- trigonal Ag2PtI6 [P-31m]: r2SCAN+D4 magnetic moment 0.00 μB per formula unit
- NbAsS5 [C2/m]: r2SCAN+rVV10 total spin moment 0.00 μB/formula unit
- Co3Ni12Ga [P4/mmm]: r2SCAN magnetic moment 13.72 μB per formula unit
- monoclinic Sr11CaSi4Se10 [P21/m]: r2SCAN magnetic moment 0.00 μB per formula unit
- tetragonal Mg2Rh5GeB2 [P4/mbm]: r2SCAN total spin moment 0.00 μB per formula unit
- CdCl2-type NiI2: r2SCAN+U+rVV10 total magnetic moment per formula unit 0.00 μB
- YZnAl [P-62m]: PBEsol net magnetic moment 0.00 μB/formula unit
- tetragonal Cs3Sr2Ni8Ge8 [P4/mmm]: r2SCAN+rVV10 total magnetic moment per formula unit 0.00 μB
- tetragonal LiPd2Ag [I4/mmm]: r2SCAN net moment 0.00 μB/formula unit
- trigonal Ir3Co7 [P3m1]: r2SCAN (remark: another spin order may be lower) magnetic moment 13.77 μB per formula unit
- orthorhombic Cs4RbBr5 [Immm]: HSEsol total spin moment 0.00 μB/formula unit
- tetragonal Sc2TiInO [P4/mmm]: PBEsol total magnetic moment 0.24 μB/formula unit